First-principles data

r2SCAN0 gives cubic perovskite MgRbF₃ (#221) a volume of 13.1 Å3/atom. HSEsol gives MgK₂As₂ (#113) a theoretical bandgap energy of 1.60 eV. r2SCAN+rVV10 gives CuCrSe2 (R3m) a magnetic moment per atom of 0.00 μB/atom. r2SCAN gives PrP (Fm-3m) (remark: 4f levels left out) an n-type conductivity mass at room temperature and a doping level of 10²⁰ cm⁻³ of 0.18 m0, a conductivity effective mass at a hole concentration of 10²⁰ cm⁻³ and 300 K of 0.29 m0, a Nv*K* for electrons (n = 10²⁰ cm⁻³, T = 300 K) of 3.7, a complexity factor Nv*K* at a hole doping level of 10²⁰ cm⁻³ and T = 300 K of 3.0 and a zero-doping thermoelectric power at room temperature common to the two scattering models of -4 μV K⁻¹.